Calculated properties

Ba2Te3 in I41/amd by r²SCAN+rVV10 => mean Bader basin volume V_Bader of Ba 28.0 Å3, mean Bader basin volume V_Bader of Te 43.5 Å3
Ca2AgCuF8 in P-1 by r²SCAN+U => mean Bader basin volume V_Bader of Ag 15.3 Å3, mean Bader basin volume V_Bader of Ca 11.4 Å3, mean Bader basin volume V_Bader of Cu 10.3 Å3, mean Bader basin volume V_Bader of F 13.8 Å3
hexagonal Mn5Si3 in P63/mcm by DFT (r2SCAN) => mean Bader basin volume V_Bader of Mn 11.5 Å3, mean Bader basin volume V_Bader of Si 14.6 Å3
CrHf3Se8 in R-3m by r²SCAN+rVV10 => mean Bader basin volume V_Bader of Cr 10.7 Å3, mean Bader basin volume V_Bader of Hf 12.9 Å3, mean Bader basin volume V_Bader of Se 30.7 Å3
Ba5In2Sn5 in C2/m by DFT (r2SCAN) => mean Bader basin volume V_Bader of Ba 30.7 Å3, mean Bader basin volume V_Bader of In 30.7 Å3, mean Bader basin volume V_Bader of Sn 44.8 Å3
YScGa2 in Amm2 by DFT (r2SCAN) => mean Bader basin volume V_Bader of Y 17.1 Å3, mean Bader basin volume V_Bader of Sc 13.7 Å3, mean Bader basin volume V_Bader of Ga 28.6 Å3
C7H8ClNO3S in Cc by r²SCAN+rVV10 => mean Bader basin volume V_Bader of C 10.2 Å3, mean Bader basin volume V_Bader of H 5.0 Å3, mean Bader basin volume V_Bader of O 15.9 Å3, mean Bader basin volume V_Bader of N 12.2 Å3, mean Bader basin volume V_Bader of S 4.8 Å3, mean Bader basin volume V_Bader of Cl 30.4 Å3
LaYRu2Ga2 in P-3m1 by DFT (r2SCAN) => mean Bader basin volume V_Bader of La 22.4 Å3, mean Bader basin volume V_Bader of Y 15.2 Å3, mean Bader basin volume V_Bader of Ru 25.5 Å3, mean Bader basin volume V_Bader of Ga 18.5 Å3